r²SCAN gives cubic PbIrZrLi (space group F-43m, cubic) a convex hull distance ΔE_hull of 42 meV per atom, a cohesive energy per atom of 4.91 eV per atom, a theoretical density of 11.79 g/cc and a ΔEf with SOC of -0.591 eV per atom.